Simulation summary

Y2Co12P7 [P-6], S substituting for P (site 1 of 3), 1 in 14 by r2SCAN => average of the 3 shortest interatomic distances from the doping site 2.077 Å